Q: What does DFT (r2SCAN) give for Ca(Al)–Cl(O) in α-Al2O3?
A: The E_rel (lowest found at r = 3.22 Å, q = 0, zero at the nearest pair) is 0.39 eV, the E_rel (lowest found at r = 3.43 Å, q = 0, zero at the nearest pair) is 0.30 eV, the E_rel (lowest found at r = 3.56 Å, q = 0, zero at the nearest pair) is 0.60 eV, the E_rel (lowest found at r = 3.86 Å, q = 0, zero at the nearest pair) is 0.51 eV, the E_rel (lowest found at r = 4.16 Å, q = 0, zero at the nearest pair) is 0.64 eV and the E_rel (lowest found at r = 4.33 Å, q = 0, zero at the nearest pair) is 0.79 eV.